Computed values

niobium tetratelluride (NbTe4) (P4/mcc, no. 124) by r2SCAN+rVV10 → energy above hull 18 meV/atom, cohesive energy 3.72 eV/atom, states at Fermi level 0.29 per eV per atom, unenhanced Sommerfeld coefficient 3.45 mJ/(mol K²), density 6.80 g/cm³, formation energy with spin-orbit coupling -0.363 eV/atom
Mg2InGa3 (C2/c) by DFT-r2SCAN → energy above hull 109 meV/atom, cohesive energy 2.43 eV/atom, states at Fermi level 0.38 per eV per atom, unenhanced Sommerfeld coefficient 5.46 mJ/(mol K²), density 5.20 g/cm³